Calculated properties

Compound & Space group & System & Theory & Remark & Result \\
\hline
monoclinic Hg$_2$P$_3$Cl & C2/c & conduction-band electrons & HSE06 with spin–orbit coupling & - & highest power factor over relaxation time (300 K) 4.6 ×10¹⁰ W/(m K² s); highest power factor over relaxation time (600 K) 14 ×10¹⁰ W/(m K² s); highest power factor over relaxation time (900 K) 28 ×10¹⁰ W/(m K² s) \\
orthorhombic PbO$_2$ & Pnma & positive charge carriers (holes) & r2SCAN with spin–orbit coupling & The undoped crystal's own electrons and holes change the coefficient by 10 μV/K or more up to 10²¹ per cm³ at 300 K, up to 10²¹ at 600 K and up to 10²¹ at 900 K, and the second set's often at heavier doping and lower temperature too. Those values, of which some even have their sign reversed, hang on the overlap, and on giving electrons and holes the same relaxation time. r2SCAN can close a real gap & highest power factor over relaxation time (300 K) 13 ×10¹⁰ W/(m K² s); highest power factor over relaxation time (600 K) 17 ×10¹⁰ W/(m K² s); highest power factor over relaxation time (900 K) 8.2 ×10¹⁰ W/(m K² s) \\
monoclinic CdSiAsP & Cc & conduction-band electrons & r2SCAN with spin–orbit coupling & - & highest power factor over relaxation time (with a coefficient of at least 100 microvolt per K, 300 K) 2.7 ×10¹⁰ W/(m K² s); highest power factor over relaxation time (with a coefficient of at least 100 microvolt per K, 600 K) 43 ×10¹⁰ W/(m K² s) \\
tetragonal Ba$_2$WS$_5$ & I4mm & conduction-band electrons & r2SCAN with spin–orbit coupling & The undoped crystal's own electrons and holes change the coefficient by 10 μV/K or more up to 10¹⁸ per cm³ at 600 K and up to 10¹⁹ at 900 K, and the second set's often at heavier doping and lower temperature too. Those values hang on the gap, and on giving electrons and holes the same relaxation time. r2SCAN usually makes a gap too narrow. HSE06 gives these bands a gap of 1.20 eV & highest power factor over relaxation time (300 K) 4.7 ×10¹⁰ W/(m K² s); highest power factor over relaxation time (600 K) 12 ×10¹⁰ W/(m K² s); highest power factor over relaxation time (900 K) 20 ×10¹⁰ W/(m K² s) \\
monoclinic SnTeSe$_4$ & P2/m & positive charge carriers (holes) & HSE06 with spin–orbit coupling & - & highest power factor over relaxation time (300 K) 26 ×10¹⁰ W/(m K² s); highest power factor over relaxation time (600 K) 62 ×10¹⁰ W/(m K² s); highest power factor over relaxation time (900 K) 86 ×10¹⁰ W/(m K² s) \\
RbAuTe & Pmma & holes & HSE06 with spin–orbit coupling & - & highest power factor over relaxation time (300 K) 13 ×10¹⁰ W/(m K² s); highest power factor over relaxation time (600 K) 28 ×10¹⁰ W/(m K² s); highest power factor over relaxation time (900 K) 38 ×10¹⁰ W/(m K² s) \\
monoclinic Al(SO$_4$)(OH) & C2/c & positive charge carriers (holes) & r2SCAN with spin–orbit coupling & - & highest power factor over relaxation time (300 K) 18 ×10¹⁰ W/(m K² s); highest power factor over relaxation time (600 K) 29 ×10¹⁰ W/(m K² s); highest power factor over relaxation time (900 K) 32 ×10¹⁰ W/(m K² s) \\
monoclinic CsLi$_2$(OH)$_3$ & P2$_1$/m & conduction-band electrons & HSE06 with spin–orbit coupling & - & highest power factor over relaxation time (300 K) 2.9 ×10¹⁰ W/(m K² s); highest power factor over relaxation time (600 K) 8.1 ×10¹⁰ W/(m K² s); highest power factor over relaxation time (900 K) 14 ×10¹⁰ W/(m K² s) \\
CuGaTeSe & Cc & electrons & r2SCAN with spin–orbit coupling & The undoped crystal's own electrons and holes change the coefficient by 10 μV/K or more up to 10¹⁸ per cm³ at 900 K, and the second set's often at heavier doping and lower temperature too. Those values hang on the gap, and on giving electrons and holes the same relaxation time. r2SCAN usually makes a gap too narrow. HSE06 gives these bands a gap of 1.26 eV & highest power factor over relaxation time (with a coefficient of at least 100 microvolt per K, 300 K) 1.1 ×10¹⁰ W/(m K² s); highest power factor over relaxation time (with a coefficient of at least 100 microvolt per K, 600 K) 18 ×10¹⁰ W/(m K² s) \\
y-Y$_2$Si$_2$O$_7$ & - & positive charge carriers (holes) & r2SCAN with spin–orbit coupling & - & highest power factor over relaxation time (300 K) 7.1 ×10¹⁰ W/(m K² s); highest power factor over relaxation time (600 K) 12 ×10¹⁰ W/(m K² s) \\
rhombohedral InSbTe$_3$ & R3m & conduction-band electrons & r2SCAN with spin–orbit coupling & The undoped crystal's own electrons and holes change the coefficient by 10 μV/K or more up to 10¹⁹ per cm³ at 300 K, up to 10²⁰ at 600 K and up to 10²⁰ at 900 K, and the second set's often at heavier doping and lower temperature too. Those values hang on the overlap, and on giving electrons and holes the same relaxation time. r2SCAN can close a real gap. HSE06 gives these bands a gap of 0.12 eV & highest power factor over relaxation time (with a coefficient of at least 100 microvolt per K, 300 K) 20 ×10¹⁰ W/(m K² s) \\
Ba2MgAs2 & Cmc21 & holes & HSE06 with spin–orbit coupling & - & highest power factor over relaxation time (300 K) 5.2 ×10¹⁰ W/(m K² s); highest power factor over relaxation time (600 K) 14 ×10¹⁰ W/(m K² s); highest power factor over relaxation time (900 K) 22 ×10¹⁰ W/(m K² s) \\
rhombohedral ZnGeAsP & R3m & conduction-band electrons & r2SCAN with spin–orbit coupling & The undoped crystal's own electrons and holes change the coefficient by 10 μV/K or more up to 10¹⁹ per cm³ at 300 K, up to 10²⁰ at 600 K and up to 10²⁰ at 900 K, and the second set's often at heavier doping and lower temperature too. Those values hang on the overlap, and on giving electrons and holes the same relaxation time. r2SCAN can close a real gap. HSE06 gives these bands a gap of 0.04 eV & highest power factor over relaxation time (300 K) 15 ×10¹⁰ W/(m K² s); highest power factor over relaxation time (600 K) 36 ×10¹⁰ W/(m K² s); highest power factor over relaxation time (900 K) 62 ×10¹⁰ W/(m K² s) \\
rhombohedral Ca$_3$SiO$_5$ & R3m & positive charge carriers (holes) & r2SCAN with spin–orbit coupling & - & highest power factor over relaxation time (300 K) 7.9 ×10¹⁰ W/(m K² s); highest power factor over relaxation time (600 K) 9.6 ×10¹⁰ W/(m K² s); highest power factor over relaxation time (900 K) 11 ×10¹⁰ W/(m K² s) \\
monoclinic BaBi$_2$O$_4$ & C2/m & positive charge carriers (holes) & HSE06 with spin–orbit coupling & - & highest power factor over relaxation time (300 K) 18 ×10¹⁰ W/(m K² s); highest power factor over relaxation time (600 K) 22 ×10¹⁰ W/(m K² s); highest power factor over relaxation time (900 K) 22 ×10¹⁰ W/(m K² s) \\
chalcopyrite MgSiP$_2$ & - & positive charge carriers (holes) & HSE06 with spin–orbit coupling & - & highest power factor over relaxation time (with a coefficient of at least 100 microvolt per K, 300 K) 29 ×10¹⁰ W/(m K² s) \\
triclinic BaP$_8$ & P$\bar{1}$ & positive charge carriers (holes) & HSE06 with spin–orbit coupling & - & highest power factor over relaxation time (300 K) 8.8 ×10¹⁰ W/(m K² s); highest power factor over relaxation time (600 K) 18 ×10¹⁰ W/(m K² s); highest power factor over relaxation time (900 K) 22 ×10¹⁰ W/(m K² s) \\
orthorhombic BaGa$_2$O$_4$ & Ama2 & positive charge carriers (holes) & r2SCAN with spin–orbit coupling & - & highest power factor over relaxation time (300 K) 15 ×10¹⁰ W/(m K² s); highest power factor over relaxation time (600 K) 19 ×10¹⁰ W/(m K² s); highest power factor over relaxation time (900 K) 19 ×10¹⁰ W/(m K² s) \\
Sr5Ta4O15 & P-3m1 & electrons & r2SCAN with spin–orbit coupling & - & highest power factor over relaxation time (300 K) 6.0 ×10¹⁰ W/(m K² s); highest power factor over relaxation time (600 K) 20 ×10¹⁰ W/(m K² s); highest power factor over relaxation time (900 K) 33 ×10¹⁰ W/(m K² s) \\
cubic Sr$_2$InTaO$_6$ & Fm$\bar{3}$m & positive charge carriers (holes) & HSE06 with spin–orbit coupling & - & highest power factor over relaxation time (300 K) 38 ×10¹⁰ W/(m K² s); highest power factor over relaxation time (600 K) 79 ×10¹⁰ W/(m K² s); highest power factor over relaxation time (900 K) 99 ×10¹⁰ W/(m K² s) \\
monoclinic BiInAl$_2$S$_6$ & C2/c & conduction-band electrons & HSE06 with spin–orbit coupling & - & highest power factor over relaxation time (300 K) 7.4 ×10¹⁰ W/(m K² s); highest power factor over relaxation time (600 K) 16 ×10¹⁰ W/(m K² s); highest power factor over relaxation time (900 K) 19 ×10¹⁰ W/(m K² s) \\
triclinic C$_{12}$H$_{12}$CdN$_{12}$ & P$\bar{1}$ & positive charge carriers (holes) & HSE06 with spin–orbit coupling & The holes are so heavy that they may hop rather than move in bands, which the calculation assumes & highest power factor over relaxation time (300 K) 2.5 ×10¹⁰ W/(m K² s); highest power factor over relaxation time (600 K) 4.6 ×10¹⁰ W/(m K² s); highest power factor over relaxation time (900 K) 5.3 ×10¹⁰ W/(m K² s) \\
PbZrO3 & Cm & electrons & HSE06 with spin–orbit coupling & - & highest power factor over relaxation time (300 K) 2.7 ×10¹⁰ W/(m K² s); highest power factor over relaxation time (600 K) 8.3 ×10¹⁰ W/(m K² s); highest power factor over relaxation time (900 K) 19 ×10¹⁰ W/(m K² s) \\
AgMg2GaSe4 & I-42m & holes & HSE06 with spin–orbit coupling & - & highest power factor over relaxation time (300 K) 15 ×10¹⁰ W/(m K² s); highest power factor over relaxation time (600 K) 28 ×10¹⁰ W/(m K² s); highest power factor over relaxation time (900 K) 34 ×10¹⁰ W/(m K² s) \\
Sc2SiO5 & I41/amd & electrons & HSE06 with spin–orbit coupling & - & highest power factor over relaxation time (300 K) 3.6 ×10¹⁰ W/(m K² s); highest power factor over relaxation time (600 K) 9.8 ×10¹⁰ W/(m K² s); highest power factor over relaxation time (900 K) 17 ×10¹⁰ W/(m K² s) \\
tetragonal Ag$_3$InGa$_2$Se$_6$ & I$\bar{4}$ & positive charge carriers (holes) & HSE06 with spin–orbit coupling & - & highest power factor over relaxation time (with a coefficient of at least 100 microvolt per K, 300 K) 4.5 ×10¹⁰ W/(m K² s) \\
orthorhombic LiGeNbO$_5$ & Pnma & positive charge carriers (holes) & HSE06 with spin–orbit coupling & - & highest power factor over relaxation time (300 K) 12 ×10¹⁰ W/(m K² s); highest power factor over relaxation time (600 K) 18 ×10¹⁰ W/(m K² s); highest power factor over relaxation time (900 K) 20 ×10¹⁰ W/(m K² s) \\
orthorhombic ZnBeSe$_2$ & Pmn2$_1$ & positive charge carriers (holes) & r2SCAN with spin–orbit coupling & - & highest power factor over relaxation time (300 K) 4.3 ×10¹⁰ W/(m K² s); highest power factor over relaxation time (600 K) 14 ×10¹⁰ W/(m K² s); highest power factor over relaxation time (900 K) 26 ×10¹⁰ W/(m K² s) \\
marcasite-type RuTe$_2$ & Pnnm & conduction-band electrons & r2SCAN with spin–orbit coupling & The undoped crystal's own electrons and holes change the coefficient by 10 μV/K or more up to 10¹⁹ per cm³ at 600 K and up to 10¹⁹ at 900 K, and the second set's often at heavier doping and lower temperature too. Those values, of which some even have their sign reversed, hang on the gap, and on giving electrons and holes the same relaxation time. r2SCAN usually makes a gap too narrow. HSE06 gives these bands a gap of 0.97 eV & highest power factor over relaxation time (with a coefficient of at least 100 microvolt per K, 300 K) 11 ×10¹⁰ W/(m K² s) \\
trigonal BaSr$_2$As$_2$ & P$\bar{3}$m1 & conduction-band electrons & r2SCAN with spin–orbit coupling & - & highest power factor over relaxation time (300 K) 11 ×10¹⁰ W/(m K² s); highest power factor over relaxation time (600 K) 30 ×10¹⁰ W/(m K² s); highest power factor over relaxation time (900 K) 45 ×10¹⁰ W/(m K² s) \\
SrNb4O11 & P6322 & holes & r2SCAN with spin–orbit coupling & - & highest power factor over relaxation time (300 K) 14 ×10¹⁰ W/(m K² s); highest power factor over relaxation time (600 K) 25 ×10¹⁰ W/(m K² s); highest power factor over relaxation time (900 K) 26 ×10¹⁰ W/(m K² s) \\
yavapaiite-type BaTi(PO$_4$)$_2$ & - & positive charge carriers (holes) & r2SCAN with spin–orbit coupling & - & highest power factor over relaxation time (300 K) 14 ×10¹⁰ W/(m K² s); highest power factor over relaxation time (600 K) 26 ×10¹⁰ W/(m K² s); highest power factor over relaxation time (900 K) 32 ×10¹⁰ W/(m K² s) \\